Simulation summary

Crystal	Space group	Case	Method	Remark	Result
(1 0 -2) AgZnNiF$_6$ surface	C2/c	F-terminated, with 2 F, F, AgZnNi and 2 F beneath, from the bulk band edges	r²SCAN+U	-	surface electron affinity (EA) 6.67 eV
LuTaO4	I41/a	(112) surface, ending in O over 2 O, from the bulk band edges	HSE06	-	surface electron affinity (EA) 2.67 eV
Na₃HoCl₆ (sodium holmium chloride)	P2₁/c	(001) slab, outermost layer NaCl, subsurface Cl, from the bulk band edges	HSE06	4f levels left out	surface electron affinity (EA) 1.34 eV
Pd2TeSe6	P-31m	(0001) surface, 4.8 Å film	r²SCAN	-	surface electron affinity (EA) 4.96 eV
(1 0 0) K2NiF4-type Ba$_2$SnO$_4$ surface	-	Ba$_2$SnO$_4$-terminated, with Ba$_2$SnO$_4$ beneath, from the bulk band edges	HSE06	-	surface electron affinity (EA) 0.91 eV
Nd2Ta2O7Cl2	C2/m	(100) surface, ending in Cl (out of OCl) over Nd, O (out of OCl) and O, from the bulk band edges	r²SCAN	4f levels left out	surface electron affinity (EA) 4.42 eV
(10-11) Ba$_3$O$_2$S surface	P-3m1	terminated by half a layer of Ba, with O, Ba and S beneath, from the bulk band edges	HSE06	-	surface electron affinity (EA) 0.89 eV
WMo4S4Se6	-	Te substituting for Se (site 1 of 6) in a sheet, 1 in 12	PBEsol	doubtful	electron affinity (EA) 4.02 eV
(1 1 0) CuInTeS surface	Cc	Te-terminated, with In beneath, from the bulk band edges	HSE06	-	surface electron affinity (EA) 4.17 eV
(10-17) ilmenite-type ZnSnO$_3$ surface	R-3	O-terminated, with ZnO and SnO beneath, from the bulk band edges	HSE06	-	surface electron affinity (EA) 5.17 eV
BaScTe3	C2/m	(001) surface, 8.1 Å film	HISS+SOC	-	surface electron affinity (EA) 4.23 eV
(0 0 1) YAg$_3$P$_2$S$_8$ surface	C2/c	S-terminated, with 2 S, P and S beneath, from the bulk band edges	HSE06	-	surface electron affinity (EA) 4.18 eV
(0 1 1) LiTaO$_3$ surface	Pnma	terminated by half a layer of O, with half a layer of Li, half a layer of O and TaO beneath, from the bulk band edges	HSE06	-	surface electron affinity (EA) 4.49 eV
(0 0 1) Cu$_3$In$_2$GaSe$_6$ surface	C2	CuInSe$_2$-terminated, with CuSe beneath, from the bulk band edges	r²SCAN	-	surface electron affinity (EA) 4.85 eV
(2 1 0) RbBF$_4$ surface	Pnma	F-terminated, with F and RbBF$_2$ beneath, from the bulk band edges	r²SCAN	-	surface electron affinity (EA) 0.59 eV
AgInS2	R-3m	(10-14) surface, ending in AgInS2 over AgInS2, from the bulk band edges	r²SCAN	-	surface electron affinity (EA) 4.80 eV
(10-10) Be$_3$N$_2$ surface	P6$_3$/mmc	Be$_2$N-terminated, with Be$_2$N$_2$ beneath, from the bulk band edges	HSE06	-	surface electron affinity (EA) 1.06 eV
(1 0 0) NaAlSe$_2$ surface	I4/mcm	7.5 Å film	HISS	-	surface electron affinity (EA) 3.20 eV
(1 0 0) IrSbP surface	P2$_1$/c	Sb-terminated, with Ir beneath, from the bulk band edges	r²SCAN	-	surface electron affinity (EA) 3.95 eV
UOF4	R3m	(10-10) surface, ending in half a plane of F over 2 O, from the bulk band edges	r²SCAN	-	surface electron affinity (EA) 7.48 eV
Y2PbTe4	C2/m	(001) surface, 13.6 Å film	HSE06	-	surface electron affinity (EA) 4.93 eV
Ca5P8	C2/m	(10-1) surface, ending in P over P and Ca5P4, from the bulk band edges	HSE06	-	surface electron affinity (EA) 2.84 eV
rhombohedral NaAsF6	R-3	(0001) surface, ending in half a plane of Na over 3 F, from the bulk band edges	r²SCAN	-	surface electron affinity (EA) 3.86 eV
(1 0 3) LiUN$_2$ surface	I4$_1$/amd	U-terminated, with N beneath, from the bulk band edges	r²SCAN	-	surface electron affinity (EA) 1.85 eV